First-principles data

crystal, symmetry, case, theory, remark, result
Cu2CdSiSe2S2, "C2, monoclinic", "S-on-Se antisite, at the allowed chemical potentials that minimize its formation energy", r2SCAN with HSE06 band edges, -, formation energy with Fermi level at valence band top (charge 0) 0.06 eV
Ca3Cu2Zn2Sb4, P-3m1, -, HSEsol, "doubtful: the average over energy may be far from the value at the Fermi level itself, and can even change the other way", density of states within about 0.4 eV of the Fermi level 0.027 states/eV per atom
tetragonal MgF2(110) deposited on monoclinic Ta2O5(100), -, -, r2SCAN+rVV10 with HSE06 band edges, -, valence offset (film less substrate) -2.25 eV; conduction offset (film less substrate) 2.69 eV
Cd3Pd(H2PO3)8·4H2O, "P1, triclinic", -, r2SCAN+rVV10, -, bulk modulus 38 GPa